Simulation summary

[DFT-PBEsol] InGaBi2 in I-42d: compression modulus = 39 GPa
[PET-OMat-S (machine-learned potential)] Hf₄AsN₂S in P6̄m2, #187: compression modulus = 174 GPa
[DFT-r2SCAN] Ta₄GaGeC₂ in P6̄m2, #187: compression modulus = 215 GPa
[DFT-r2SCAN] Zr3TiCu2 in P4mm: compression modulus = 117 GPa
[DFT-r2SCAN] TaW₂B₄ in Immm, #71: compression modulus = 345 GPa
[DFT-r2SCAN] Sr₂NiRhCu₆ in R3̄, #148: compression modulus = 87 GPa
[PET-OMat-S (machine-learned potential)] Cs2TeCl4I2 in I4/m: compression modulus = 4 GPa
[DFT-r2SCAN] uranium trioxide (UO₃) in P2₁2₁2₁, #19: compression modulus = 88 GPa